Calculations on monoclinic Pb3CdSSe3 (space group Cm) with r²SCAN yield a volume of the unit cell (16 atoms) of 433.7 Å³.

Calculations on low-temperature CrI3 with rVV10 yield a cell volume (hexagonal axes) of 820.4 Å³ and a number of atoms in the cell of 24.

With r²SCAN+rVV10, we obtain for tetragonal Cd4MnSe4Te (space group I-4) a unit cell volume of 574.9 Å³ and a number of atoms in the cell of 20.

With r²SCAN, we obtain for orthorhombic Mo2FeB2 (space group Immm) a volume of the conventional unit cell of 103.6 Å³ and a number of formula units Z of 2.

With GGA-PBE, we obtain for tetragonal K2TaVO6 (space group P4mm) a cell volume V (10 atoms) of 149.3 Å³.

Calculations on hexagonal CaCuAs (space group P63/mmc) with r²SCAN yield a unit cell volume (Z = 2) of 119.0 Å³.

Calculations on Cd5Se2Te3 (space group Cm) with PET-OMAD-S+D3(BJ) (machine-learned potential) yield a unit cell volume of 610.7 Å³, a number of atoms in the cell of 20 and a volume per atom of 30.53 Å³.

With WC, we obtain for orthorhombic Ti2SnO6 (space group C222) a unit cell volume of 375.9 Å³, a number of formula units Z of 2 and a volume per atom of 20.88 Å³.